## (11-3) ordered Hg0.5Cd0.5Se surface [Cm], HgCdSe2-terminated, with HgCdSe2 beneath, from the bulk band edges
r2SCAN+rVV10 results
surface ionisation energy: 5.71 eV

## Pmmn Ag3Sn(100) on Pn-3m Cu2O(111)
r2SCAN+rVV10 results
remark: this method failed a lab check: work of separation
work of separation W_sep: 1.52 J/m²